Calculated properties

Al5InP2As4 [P3m1] by GGA-PBEsol -> directionally averaged hole effective mass (harmonic mean) 0.268 m_0
MgCdHg2Se4 [I-42m] by GLLB-SC -> directionally averaged hole effective mass (harmonic mean) 0.211 m_0
InGa2Al2As5 [Imm2] by r²SCAN -> directionally averaged hole effective mass (harmonic mean) 0.192 m_0
MgCuAgI4 [Ama2] by GFN1-xTB (tight binding) -> directionally averaged hole effective mass (harmonic mean) 0.943 m_0, Hill-averaged shear modulus G_H 7.92 GPa, Hill Young's modulus E_H 20.44 GPa, frequency of the highest optical mode at Γ in the computed cell 265.5 cm⁻¹, energy relative to the I-4 ordering 7.456 meV atom⁻¹, ν_VRH 0.290
zinc silicate [Pbam] by r²SCAN -> directionally averaged hole effective mass (harmonic mean) 1.163 m_0
magnesium orthosilicate [P-3m1], biaxially strained by -0.8% in the (0001) plane by PBEsol+D3(BJ) -> directionally averaged hole effective mass (harmonic mean) 3.572 m_0
CaSrNF [R3m] by EV93 (remark: doubtful) -> directionally averaged hole effective mass (harmonic mean) 4.389 m_0
lithium disulfide [P6_3/mmc], biaxially strained by +4.5% in the (0001) plane by DFT-LDA (remark: doubtful) -> directionally averaged hole effective mass (harmonic mean) 0.864 m_0
Ba2SH2 [I4/mmm] by N12 -> directionally averaged hole effective mass (harmonic mean) 1.754 m_0, Hill-averaged shear modulus G_H 14.82 GPa, Hill Young's modulus E_H 39.43 GPa, c11 84.75 GPa, c12 10.80 GPa
CsInTlBi [R3m], on the lattice of CsLiTlBi by DFT-LDA (remark: doubtful: the gap is so narrow that the bands may be inverted) -> directionally averaged hole effective mass (harmonic mean) 0.259 m_0
In2GeCl6 [P-3m1] by SCAN+rVV10 -> directionally averaged hole effective mass (harmonic mean) 1.024 m_0
Ag2SbGaSe4 [Aem2] by GGA-PBEsol -> directionally averaged hole effective mass (harmonic mean) 0.552 m_0, energy relative to the I-4 ordering 24.73 meV atom⁻¹